{"formula": "FeCo2Sn3", "sg": "Pmma", "xc": "DFT (r2SCAN)", "energy above the hull (EAH) [meV per atom]": 141, "cohesive energy of the solid [eV per atom]": 3.92, "electronic DOS g(E_F) [per eV per atom]": 0.53, "Sommerfeld parameter γ from the bare DOS at E_F [mJ/(mol K²)]": 7.50, "ρ [g/cm^3]": 8.37, "energy of formation including the spin-orbit interaction [eV per atom]": 0.068}
{"formula": "Ca3Cu3Ga8", "sg": "C2/m", "xc": "DFT (r2SCAN)", "energy above the hull (EAH) [meV per atom]": 61, "cohesive energy of the solid [eV per atom]": 3.28, "electronic DOS g(E_F) [per eV per atom]": 0.28, "Sommerfeld parameter γ from the bare DOS at E_F [mJ/(mol K²)]": 9.2, "ρ [g/cm^3]": 5.76}
{"formula": "HfCuAs2", "sg": "P4/nmm", "xc": "DFT (r2SCAN)", "energy above the hull (EAH) [meV per atom]": 79, "cohesive energy of the solid [eV per atom]": 4.55, "electronic DOS g(E_F) [per eV per atom]": 0.36, "Sommerfeld parameter γ from the bare DOS at E_F [mJ/(mol K²)]": 3.40, "ρ [g/cm^3]": 9.75, "energy of formation including the spin-orbit interaction [eV per atom]": -0.549}
{"formula": "Pd3CuS", "sg": "P21", "xc": "DFT (r2SCAN)", "energy above the hull (EAH) [meV per atom]": 102, "cohesive energy of the solid [eV per atom]": 3.98, "electronic DOS g(E_F) [per eV per atom]": 0.51, "Sommerfeld parameter γ from the bare DOS at E_F [mJ/(mol K²)]": 6.05, "ρ [g/cm^3]": 9.22}
{"formula": "Cr4TiTe8", "sg": "P-3m1", "xc": "r²SCAN+rVV10", "energy above the hull (EAH) [meV per atom]": 15, "cohesive energy of the solid [eV per atom]": 3.60, "electronic DOS g(E_F) [per eV per atom]": 0.21, "Sommerfeld parameter γ from the bare DOS at E_F [mJ/(mol K²)]": 6.2, "ρ [g/cm^3]": 6.42, "energy of formation including the spin-orbit interaction [eV per atom]": -0.523}
{"formula": "Y6Ge3Se2S", "sg": "C2/m", "xc": "DFT (r2SCAN)", "energy above the hull (EAH) [meV per atom]": 27, "cohesive energy of the solid [eV per atom]": 5.34, "electronic DOS g(E_F) [per eV per atom]": 0.14, "Sommerfeld parameter γ from the bare DOS at E_F [mJ/(mol K²)]": 4.1, "ρ [g/cm^3]": 5.29}
{"formula": "ZrPdCu", "sg": "I4mm", "xc": "DFT (r2SCAN)", "energy above the hull (EAH) [meV per atom]": 5, "cohesive energy of the solid [eV per atom]": 5.07, "electronic DOS g(E_F) [per eV per atom]": 0.45, "Sommerfeld parameter γ from the bare DOS at E_F [mJ/(mol K²)]": 3.15, "ρ [g/cm^3]": 8.87}
{"formula": "NiCu2", "sg": "P-3m1", "xc": "DFT (r2SCAN)", "energy above the hull (EAH) [meV per atom]": 21, "cohesive energy of the solid [eV per atom]": 4.13, "electronic DOS g(E_F) [per eV per atom]": 0.47, "Sommerfeld parameter γ from the bare DOS at E_F [mJ/(mol K²)]": 3.30, "ρ [g/cm^3]": 9.31}
{"formula": "Eu4Cl9", "sg": "C2/c", "xc": "r²SCAN+rVV10", "energy above the hull (EAH) [meV per atom]": 0.0, "cohesive energy of the solid [eV per atom]": 4.47, "electronic DOS g(E_F) [per eV per atom]": 1.31, "Sommerfeld parameter γ from the bare DOS at E_F [mJ/(mol K²)]": 40.2, "ρ [g/cm^3]": 4.58}
{"formula": "Sc4Sb2TeSe", "sg": "P2/m", "xc": "DFT (r2SCAN)", "energy above the hull (EAH) [meV per atom]": 52, "cohesive energy of the solid [eV per atom]": 4.58, "electronic DOS g(E_F) [per eV per atom]": 0.50, "Sommerfeld parameter γ from the bare DOS at E_F [mJ/(mol K²)]": 9.44, "ρ [g/cm^3]": 5.40, "energy of formation including the spin-orbit interaction [eV per atom]": -1.327}
{"formula": "Cu5Au6", "sg": "Immm", "xc": "DFT (r2SCAN)", "energy above the hull (EAH) [meV per atom]": 31, "cohesive energy of the solid [eV per atom]": 3.66, "electronic DOS g(E_F) [per eV per atom]": 0.30, "Sommerfeld parameter γ from the bare DOS at E_F [mJ/(mol K²)]": 7.7, "ρ [g/cm^3]": 14.8, "energy of formation including the spin-orbit interaction [eV per atom]": -0.032}
{"formula": "Mg2Pd4InSb", "sg": "R-3m", "xc": "DFT (r2SCAN)", "energy above the hull (EAH) [meV per atom]": 10, "cohesive energy of the solid [eV per atom]": 3.75, "electronic DOS g(E_F) [per eV per atom]": 0.33, "Sommerfeld parameter γ from the bare DOS at E_F [mJ/(mol K²)]": 6.16, "ρ [g/cm^3]": 8.79, "energy of formation including the spin-orbit interaction [eV per atom]": -0.649}
{"formula": "CaNi12", "sg": "I4/mmm", "xc": "DFT (r2SCAN)", "energy above the hull (EAH) [meV per atom]": 43, "cohesive energy of the solid [eV per atom]": 4.45, "electronic DOS g(E_F) [per eV per atom]": 1.21, "Sommerfeld parameter γ from the bare DOS at E_F [mJ/(mol K²)]": 37.2, "ρ [g/cm^3]": 8.00}
{"formula": "Na2CrZrSe4", "sg": "P2/m", "xc": "DFT (r2SCAN)", "energy above the hull (EAH) [meV per atom]": 28, "cohesive energy of the solid [eV per atom]": 4.00, "electronic DOS g(E_F) [per eV per atom]": 0.24, "Sommerfeld parameter γ from the bare DOS at E_F [mJ/(mol K²)]": 4.48, "ρ [g/cm^3]": 4.68}
{"formula": "ZrCrZn11", "sg": "C2/m", "xc": "DFT (r2SCAN)", "energy above the hull (EAH) [meV per atom]": 57, "cohesive energy of the solid [eV per atom]": 2.06, "electronic DOS g(E_F) [per eV per atom]": 0.26, "Sommerfeld parameter γ from the bare DOS at E_F [mJ/(mol K²)]": 7.8, "ρ [g/cm^3]": 7.44}
{"formula": "CeMn2B6", "sg": "Immm", "xc": "DFT (r2SCAN)", "energy above the hull (EAH) [meV per atom]": 0.0, "cohesive energy of the solid [eV per atom]": 5.88, "electronic DOS g(E_F) [per eV per atom]": 0.35, "Sommerfeld parameter γ from the bare DOS at E_F [mJ/(mol K²)]": 7.38, "ρ [g/cm^3]": 6.29}
{"formula": "V3Ru4Ge", "sg": "Pmmm", "xc": "DFT (r2SCAN)", "energy above the hull (EAH) [meV per atom]": 39, "cohesive energy of the solid [eV per atom]": 5.72, "electronic DOS g(E_F) [per eV per atom]": 0.86, "Sommerfeld parameter γ from the bare DOS at E_F [mJ/(mol K²)]": 16.16, "ρ [g/cm^3]": 9.75}
{"formula": "YSc4Mg2", "sg": "Cmmm", "xc": "DFT (r2SCAN)", "energy above the hull (EAH) [meV per atom]": 102, "cohesive energy of the solid [eV per atom]": 3.32, "electronic DOS g(E_F) [per eV per atom]": 0.84, "Sommerfeld parameter γ from the bare DOS at E_F [mJ/(mol K²)]": 13.93, "ρ [g/cm^3]": 2.93}
{"formula": "beta-brass (CuZn)", "sg": "Pm-3m", "xc": "DFT (r2SCAN)", "energy above the hull (EAH) [meV per atom]": 2, "cohesive energy of the solid [eV per atom]": 2.79, "electronic DOS g(E_F) [per eV per atom]": 0.24, "Sommerfeld parameter γ from the bare DOS at E_F [mJ/(mol K²)]": 1.12, "ρ [g/cm^3]": 8.61, "experiment": "density 8.32 g/cm³ (zhanghengite, calculated from X-ray cell)"}
{"formula": "Ag2ICl6", "sg": "C2/c", "xc": "r²SCAN+rVV10", "energy above the hull (EAH) [meV per atom]": 40, "cohesive energy of the solid [eV per atom]": 2.21, "electronic DOS g(E_F) [per eV per atom]": 0.36, "Sommerfeld parameter γ from the bare DOS at E_F [mJ/(mol K²)]": 7.74, "ρ [g/cm^3]": 3.68, "energy of formation including the spin-orbit interaction [eV per atom]": -0.474}
{"formula": "Pd12PtAg3", "sg": "P4/mmm", "xc": "DFT (r2SCAN)", "energy above the hull (EAH) [meV per atom]": 15, "cohesive energy of the solid [eV per atom]": 3.99, "electronic DOS g(E_F) [per eV per atom]": 1.01, "Sommerfeld parameter γ from the bare DOS at E_F [mJ/(mol K²)]": 38.1, "ρ [g/cm^3]": 12.14, "energy of formation including the spin-orbit interaction [eV per atom]": -0.023}
{"formula": "YHf3Ru4", "sg": "R-3m", "xc": "DFT (r2SCAN)", "energy above the hull (EAH) [meV per atom]": 21, "cohesive energy of the solid [eV per atom]": 6.77, "electronic DOS g(E_F) [per eV per atom]": 0.24, "Sommerfeld parameter γ from the bare DOS at E_F [mJ/(mol K²)]": 4.48, "ρ [g/cm^3]": 12.22, "energy of formation including the spin-orbit interaction [eV per atom]": -0.728}
{"formula": "Nb2VCo3", "sg": "P63/mmc", "xc": "DFT (r2SCAN)", "energy above the hull (EAH) [meV per atom]": 15, "cohesive energy of the solid [eV per atom]": 5.41, "electronic DOS g(E_F) [per eV per atom]": 0.94, "Sommerfeld parameter γ from the bare DOS at E_F [mJ/(mol K²)]": 13.26, "ρ [g/cm^3]": 8.64}
{"formula": "NiPdGa2", "sg": "P21", "xc": "DFT (r2SCAN)", "energy above the hull (EAH) [meV per atom]": 37, "cohesive energy of the solid [eV per atom]": 4.10, "electronic DOS g(E_F) [per eV per atom]": 0.30, "Sommerfeld parameter γ from the bare DOS at E_F [mJ/(mol K²)]": 2.80, "ρ [g/cm^3]": 9.32}
{"formula": "Sc2Hf4Sn3N3", "sg": "C2/c", "xc": "DFT (r2SCAN)", "energy above the hull (EAH) [meV per atom]": 64, "cohesive energy of the solid [eV per atom]": 6.02, "electronic DOS g(E_F) [per eV per atom]": 0.35, "Sommerfeld parameter γ from the bare DOS at E_F [mJ/(mol K²)]": 10.0, "ρ [g/cm^3]": 9.97, "energy of formation including the spin-orbit interaction [eV per atom]": -1.214}
{"formula": "Mg2In5Ga2", "sg": "P-1", "xc": "DFT (r2SCAN)", "energy above the hull (EAH) [meV per atom]": 83, "cohesive energy of the solid [eV per atom]": 2.36, "electronic DOS g(E_F) [per eV per atom]": 0.40, "Sommerfeld parameter γ from the bare DOS at E_F [mJ/(mol K²)]": 8.46, "ρ [g/cm^3]": 5.92}
{"formula": "Sr2MnPd4Ge3", "sg": "P-4m2", "xc": "DFT (r2SCAN)", "energy above the hull (EAH) [meV per atom]": 42, "cohesive energy of the solid [eV per atom]": 4.16, "electronic DOS g(E_F) [per eV per atom]": 0.44, "Sommerfeld parameter γ from the bare DOS at E_F [mJ/(mol K²)]": 10.4, "ρ [g/cm^3]": 7.32}
{"formula": "Y2ScNi9", "sg": "R-3m", "xc": "DFT (r2SCAN)", "energy above the hull (EAH) [meV per atom]": 47, "cohesive energy of the solid [eV per atom]": 4.84, "electronic DOS g(E_F) [per eV per atom]": 0.71, "Sommerfeld parameter γ from the bare DOS at E_F [mJ/(mol K²)]": 20.0, "ρ [g/cm^3]": 7.56}
{"formula": "La2Zn7Al", "sg": "P-4m2", "xc": "DFT (r2SCAN)", "energy above the hull (EAH) [meV per atom]": 5, "cohesive energy of the solid [eV per atom]": 2.58, "electronic DOS g(E_F) [per eV per atom]": 0.56, "Sommerfeld parameter γ from the bare DOS at E_F [mJ/(mol K²)]": 13.2, "ρ [g/cm^3]": 6.50}
{"formula": "CaScZn2", "sg": "P4/mmm", "xc": "DFT (r2SCAN)", "energy above the hull (EAH) [meV per atom]": 12, "cohesive energy of the solid [eV per atom]": 2.58, "electronic DOS g(E_F) [per eV per atom]": 0.59, "Sommerfeld parameter γ from the bare DOS at E_F [mJ/(mol K²)]": 5.52, "ρ [g/cm^3]": 4.24}
{"formula": "Hf2RuZn", "sg": "P4/mmm", "xc": "DFT (r2SCAN)", "energy above the hull (EAH) [meV per atom]": 34, "cohesive energy of the solid [eV per atom]": 5.64, "electronic DOS g(E_F) [per eV per atom]": 0.25, "Sommerfeld parameter γ from the bare DOS at E_F [mJ/(mol K²)]": 2.36, "ρ [g/cm^3]": 12.55, "energy of formation including the spin-orbit interaction [eV per atom]": -0.526}
{"formula": "Ni (nickel)", "xc": "DFT (r2SCAN)", "energy above the hull (EAH) [meV per atom]": 0.0, "cohesive energy of the solid [eV per atom]": 4.65, "electronic DOS g(E_F) [per eV per atom]": 1.18, "Sommerfeld parameter γ from the bare DOS at E_F [mJ/(mol K²)]": 2.78, "ρ [g/cm^3]": 9.26, "experiment": "cohesive energy 4.46 eV per atom, Sommerfeld coefficient 7.02 mJ/(mol K²) (low-temperature specific heat), density 8.9 g/cm³ (fibre)"}